The neutral Hf vacancy in ordered Hf0.5Zr0.5O2 in #65 (Hf-rich regime) was studied in r2SCAN, where its unrelaxed E_form equals 19.44 eV and its net magnetic moment change Δμ equals 2 μB.
FeCo3Al2 (100) in #123 (terminated by a half layer of Co, with FeAl2 beneath) was studied in r2SCAN, where its γ_surf equals 2.81 J m-2.
ordered Hg0.25Zn0.75Se in #31 was studied in r2SCAN+rVV10, where its net magnetic moment μ equals 0.00 μB/atom.
SrRuPdSn2 in #129 was studied in r2SCAN, where its Vzz at the Sr nucleus equals -1.01 ×10²¹ V/m², its asymmetry parameter of the electric field gradient at Sr equals 0.00, its magnitude of the Sr quadrupole coupling constant equals 7.43 MHz, its highest Sr NQR frequency equals 1.24 MHz, its Vzz at the Ru nucleus equals 5.47 ×10²¹ V/m² and its asymmetry parameter of the electric field gradient at Ru equals 0.00.
Within HSE06, Hg6Sb5Br7 in Pa-3 is found to have a calculated electronic band gap of 1.94 eV.
Within r2SCAN and r2SCAN+rVV10, Sr4BiAsO in #107 (remark: signs depend on the cell's orientation) is found to have a Pockels coefficient r13 of 1.88 pm/V, a Pockels coefficient r51 of 1.33 pm/V and a Pockels coefficient r33 of -1.31 pm/V.
Sr7GeN6 in Pbcn was studied in r2SCAN shifted to the HSE06 gap, where its static refractive index n(0) equals 2.38, its high-frequency dielectric constant equals 5.65, its n at 589 nm equals 2.59, its double refraction at long wavelengths equals 0.007, its birefringence at 589 nm equals 0.022 and its direct absorption edge (α = 1 μm⁻¹) equals 2.41 eV.
Within rev-vdW-DF2, Nb2Ir2In (100) in #127 (slab thickness = 11.5 Å) (remark: doubtful: it includes the strain energy of another functional's geometry) is found to have a γ_surf of 2.49 J m-2.
Within HSE06, Ta2Nb2CN in #164 is found to have a compression modulus of 272 GPa.
BiGaTeO6 in P312 (at 600 K) was studied in r2SCAN, where its median MFP of heat-carrying phonons equals 8.9 nm, its median vg (heat carriers) equals 2.4 km s⁻¹ and its κ-weighted median phonon relaxation time equals 4.2 ps.
Within r2SCAN, Ag2Zn4Al3 in P3m1 is found to have an electronic density of states at the Fermi level N(EF) of 0.28 per eV per atom.
Within r2SCAN with HSE06 band edges, antisite Zn on the vanadium sublattice in Zn4V2O9 in #4 (site 2a: 0.14 0.17 0.0) is found to have a no-phonon line energy for electron trapping by the defect in charge state -2 of 2.15 eV, a relaxation energy for electron capture in charge state -2 of 0.72 eV, an average vibrational quantum for electron capture by a centre of charge -2 of 51 meV, a lower limit of the Huang-Rhys parameter for electron capture at q = -2 of 14.1, a classical NMP barrier (e⁻ capture, initial charge state -2) of 0.70 eV and a free-to-bound emission peak (radiative electron capture, initial q = -2) of 1.43 eV.
Ag2ZnSiS4 in I-4 (+0.8% uniaxial strain along [110]) was studied in r2SCAN, where its V/N equals 20.8 Å³/atom.
Within phonons at Γ and the response to a field (r2SCAN), Sr2Sn in #62 is found to have a static dielectric constant used in AMSET of 23.7 and an effective polar-optical-phonon (POP) energy of 15 meV.
Within r2SCAN, Zr6WGa2 in #189 is found to have a Zr 4d projected DOS at the Fermi level (states/eV per Zr atom) of 0.72, a W 5d projected DOS at the Fermi level (states/eV per W atom) of 0.30, a Ga 4s projected DOS at the Fermi level (states/eV per Ga atom) of 0.013 and a Ga 4p projected DOS at the Fermi level (states/eV per Ga atom) of 0.24.
Within r2SCAN+rVV10 with HSE06 band edges, Na2Te(110) grown on Bi12GeO20(110) is found to have a valence band discontinuity ΔEv (positive if higher in Na2Te) of 0.859 eV and a conduction band discontinuity ΔEc (positive if higher in Na2Te) of 0.207 eV.
Within r2SCAN+rVV10, Ta5B6(010) on top of Sr2Si(100) is found to have a shortest interatomic distance across the interface of 2.82 Å.
Ba2SrB2S6 in #12 was studied in r2SCAN+rVV10, where its bandgap pressure coefficient αP equals -12.3 meV/GPa, its calculated band-gap deformation potential dE_g/d ln V equals 0.52 eV, its calculated volume deformation potential of the minimum direct band gap equals 0.20 eV and its bulk modulus under hydrostatic loading equals 41.9 GPa.
Within r2SCAN, double perovskite Ca2AlNbO6 is found to have a first moment of the normalized calcium partial phonon density of states of 207 cm-1, a first moment of the normalized aluminum partial phonon density of states of 404 cm-1, a first moment of the normalized niobium partial phonon density of states of 269 cm-1 and a first moment of the normalized oxygen partial phonon density of states of 442 cm-1.
NpPd3 in Pm-3m was studied in r2SCAN, where its net magnetic moment μ equals 0.00 μB/atom.
non-crystalline Ta0.67La0.33O2.17 was studied in r2SCAN+rVV10 (remark: a learned potential made the glass), where its constant-volume specific heat (harmonic approximation, 500 K) equals 0.349 J g⁻¹ K⁻¹ and its constant-volume specific heat (harmonic approximation, 600 K) equals 0.361 J g⁻¹ K⁻¹.
TlZnMoF6 in Imma was studied in r2SCAN+U, where its formation energy relative to the convex hull equals 9 meV atom⁻¹, its calculated density equals 5.22 g/cm³ and its DFT+SOC formation energy equals -2.525 eV/atom.
zinc-blende AgI was studied in r2SCAN + SOC, where its intrinsic Seebeck coefficient at 900 K with DOS scattering equals -889 μV/K.
Within PBEsol, Na5H4F in #166 is found to have a c13 of 12.23 GPa, a c33 of 58.60 GPa, a c44 of 20.98 GPa, a ν (Hill average) of 0.185, a polycrystalline longitudinal elastic wave velocity vl of 5.784 km s⁻¹ and a polycrystalline transverse sound velocity of 3.594 km s⁻¹.